DFT results

| Compound | Space group | Theory | Heat capacity at constant pressure at 300 K by PBEsol [J/(mol K)] |
|---|---|---|---|
| beta-LiPb | - | PBEsol, quasi-harmonic to first order, at constant pressure, with the electrons' part, if any | 49.4 |
| CrB-type niobium monoboride (NbB) | - | PBEsol, quasi-harmonic to first order, at constant pressure | 37.2 |
| monoclinic TcSiP | Cm | PBEsol, quasi-harmonic to first order, at constant pressure | 63.9 |
| α-lithium gallate (LiGaO2) | - | PBEsol, quasi-harmonic to first order, at constant pressure | 79.6 |
| rhombohedral RbDyO2 | R-3m | PBEsol, quasi-harmonic to first order, at constant pressure, with the electrons' part, if any | 89.6 |
| orthorhombic LuScNi2B8 | Amm2 | PBEsol, quasi-harmonic to first order, at constant pressure, with the electrons' part, if any | 203 |
| cubic Mg3Rh5 | Im-3m | PBEsol, quasi-harmonic to first order, at constant pressure, with the electrons' part, if any | 193.6 |
| orthorhombic CaHfO3 | Pnma | PBEsol, quasi-harmonic to first order, at constant pressure | 102.0 |
| PaIr2P2 | P-3m1 | PBEsol, quasi-harmonic to first order, at constant pressure, with the electrons' part, if any | 115.5 |
| cubic LaPt | Fm-3m | PBEsol, quasi-harmonic to first order, at constant pressure, with the electrons' part, if any | 50.4 |
| C14 ErMg2 | - | PBEsol, quasi-harmonic to first order, at constant pressure, with the electrons' part, if any | 74.7 |
| Hf5NiSb3 | P63/mcm | PBEsol, quasi-harmonic to first order, at constant pressure, with the electrons' part, if any | 224.1 |
| tetragonal YRh2Ge2 | I4/mmm | PBEsol, quasi-harmonic to first order, at constant pressure | 120.5 |
| ErS | Fm-3m | PBEsol, quasi-harmonic to first order, at constant pressure, with the electrons' part, if any | 47.2 |
| Pd3Ga7 | Im-3m | PBEsol, quasi-harmonic to first order, at constant pressure, with the electrons' part, if any | 246 |
| orthorhombic Pd5Ga3 | Pbam | PBEsol, quasi-harmonic to first order, at constant pressure, with the electrons' part, if any | 199.2 |